Computed values

compound, symmetry, theory, remark, result
tetragonal ScAsSe, P4/nmm, DFT (r2SCAN), -, unit cell volume (6 atoms) 117.7 Å³; volume per atom 19.61 Å³
trigonal ZrTi3Se8, P-3m1, rev-vdW-DF2, -, unit cell volume 269.0 Å³; number of formula units Z 1
rhombohedral ordered ZnS0.5Te0.5, R3m, TPSS, -, "unit cell volume (hexagonal axes, 12 atoms) 288.6 Å³"
rhombohedral ordered Ge1.5Si1.5N4, R-3m, DFT-PBEsol, -, "unit cell volume (hexagonal axes, 42 atoms) 381.2 Å³"
orthorhombic scandium tantalate (ScTaO4), Pnc2, DFT (r2SCAN), -, unit cell volume 139.8 Å³; number of atoms in the cell 12; volume per atom 11.65 Å³
triclinic Bi8Ir7SiO32, P1, r2SCANh, -, unit cell volume 595.2 Å³; number of formula units Z 1
trigonal Zr2Ni4GaSb, P-3m1, hybrid DFT (HSE06), -, unit cell volume 120.3 Å³; number of atoms in the cell 8
tetragonal Ta3Be2, P4/mbm, DFT (r2SCAN), -, unit cell volume (10 atoms) 140.7 Å³; volume per atom 14.07 Å³
trigonal ScAgSe2, P-3m1, DFT-PBEsol, -, unit cell volume (Z = 1) 83.23 Å³
Heusler Ni2MnAl, -, DFT (r2SCAN), -, unit cell volume (16 atoms) 191.7 Å³; volume per atom 11.98 Å³
delta′-dititanium nitride, -, DFT (r2SCAN), -, unit cell volume (Z = 4) 151.0 Å³
monoclinic AuIn4, C2/m, DFT-PBEsol, -, unit cell volume 238.1 Å³; number of atoms in the cell 10; volume per atom 23.81 Å³
MoPt3, Pmmn, DFT (r2SCAN), -, unit cell volume 121.6 Å³; number of formula units Z 2
orthorhombic GdRhIn2, Cmcm, DFT (r2SCAN), -, unit cell volume (16 atoms) 349.9 Å³
rhombohedral NaLaScNbO6, R3, optB88-vdW, -, unit cell volume (hexagonal axes) 412.1 Å³; number of formula units Z 3
orthorhombic Nb3AgHg, Fmm2, HISS, -, unit cell volume (20 atoms) 363.6 Å³; volume per atom 18.18 Å³
rhombohedral Ga6PAs4Sb, R3, DFT-PBE, -, "unit cell volume (hexagonal axes, Z = 3) 869.2 Å³"
rhombohedral ordered CaGa0.5Al1.5, R-3m, DFT (r2SCAN), -, unit cell volume (hexagonal axes) 375.3 Å³; number of atoms in the cell 18
trigonal NaCrSe2, P-3m1, optPBE-vdW, -, unit cell volume (4 atoms) 84.90 Å³; volume per atom 21.22 Å³
orthorhombic ordered Ga0.5Al0.5As, Pmc21, GFN1-xTB (tight binding), -, unit cell volume (8 atoms) 182.3 Å³
trigonal Ge2SbInTe5, P3m1, DFT (LDA), -, unit cell volume 246.8 Å³; number of atoms in the cell 9
LaMg2Zn2, I4/mmm, DFT-PBEsol, -, unit cell volume 223.1 Å³; number of atoms in the cell 10; volume per atom 22.31 Å³
Cd2GeSiN4, I-42m, DFT (r2SCAN), -, unit cell volume 199.0 Å³; number of formula units Z 2
Cu2MgSiSe4, Pmn21, DFT (r2SCAN), -, unit cell volume (Z = 2) 351.5 Å³
monoclinic Ca7Mg4AuO12, Cm, PBE0, -, unit cell volume (48 atoms) 587.0 Å³
tetragonal W5Mo4, I4/mmm, HISS, -, unit cell volume 280.0 Å³; number of atoms in the cell 18
trigonal Ti6O, P-31m, SevenNet-l3i5 (machine-learned potential), -, unit cell volume 107.5 Å³; number of atoms in the cell 7
tetragonal Al2CS, I-42d, DFT-PBEsol, -, unit cell volume 243.0 Å³; number of atoms in the cell 16
trigonal Co5Ru13H2, P3m1, DFT-PBEsol, -, unit cell volume 230.8 Å³; number of atoms in the cell 20
tetragonal Rh8Ge, I4/mmm, r2SCAN+rVV10, -, unit cell volume 245.6 Å³; number of atoms in the cell 18
TaZn3, P-6m2, DFT (r2SCAN), -, unit cell volume 61.89 Å³; number of formula units Z 1; volume per atom 15.47 Å³
monoclinic AgCuAl2, Cm, EAM (force field), doubtful: it relaxed to a cell whose proportions differ from the given one's by over 8%, unit cell volume 125.5 Å³; number of atoms in the cell 8